crystal & space group & theory & result \\
\hline
La3SbS2 & Immm, no. 71 & r2SCAN+rVV10 & unscreened plasma energy of free electrons 4.31 eV; least unscreened plasma energy over polarisations 3.96 eV; lowest plasmon 1.50 eV; width of clear window above plasmon 0.00 eV; sunlight absorbed by an opaque piece 56 %; daylight through a 10 nm film 62 % \\
TiNiPt2 & I4/mmm, no. 139 & r2SCAN meta-GGA & unscreened plasma energy of free electrons 4.06 eV; least unscreened plasma energy over polarisations 3.77 eV; lowest plasmon 10.93 eV; sunlight absorbed by an opaque piece 40 %; daylight through a 10 nm film 9 %; width of hyperbolic range 0.00 eV \\
Ni12GaB5 & Immm, no. 71 & r2SCAN meta-GGA & unscreened plasma energy of free electrons 2.56 eV; least unscreened plasma energy over polarisations 2.32 eV; lowest plasmon 18.99 eV; plasmonic quality −ε1/ε2 at 633 nm 0.29; sunlight absorbed by an opaque piece 36 %; daylight through a 10 nm film 22 % \\
Mg2NiPdGe2 & Ibam, no. 72 & r2SCAN meta-GGA & unscreened plasma energy of free electrons 5.02 eV; least unscreened plasma energy over polarisations 4.75 eV; lowest plasmon 15.78 eV; plasmonic quality −ε1/ε2 at 633 nm 0.28; sunlight absorbed by an opaque piece 38 %; daylight through a 10 nm film 40 % \\
La2NSe & R-3m & r2SCAN meta-GGA & unscreened plasma energy of free electrons 3.50 eV; least unscreened plasma energy over polarisations 2.68 eV; lowest plasmon 1.78 eV; interband onset 0.55 eV; width of clear window above plasmon 0.00 eV; sunlight absorbed by an opaque piece 64 % \\
Y3MgC4 & Immm, no. 71 & r2SCAN meta-GGA & unscreened plasma energy of free electrons 2.96 eV; least unscreened plasma energy over polarisations 2.60 eV; lowest plasmon 15.42 eV; plasmonic quality −ε1/ε2 at 633 nm 0.06; sunlight absorbed by an opaque piece 54 %; daylight through a 10 nm film 44 % \\
CrNiAl2 & P4/mmm, no. 123 & r2SCAN meta-GGA & unscreened plasma energy of free electrons 3.26 eV; least unscreened plasma energy over polarisations 3.04 eV; lowest plasmon 18.50 eV; sunlight absorbed by an opaque piece 49 %; daylight through a 10 nm film 21 %; width of hyperbolic range 0.00 eV \\
YPtIn4 & Cmcm & r2SCAN meta-GGA & unscreened plasma energy of free electrons 4.21 eV; least unscreened plasma energy over polarisations 3.16 eV; lowest plasmon 12.15 eV; plasmonic quality −ε1/ε2 at 633 nm 0.15; sunlight absorbed by an opaque piece 36 %; daylight through a 10 nm film 16 % \\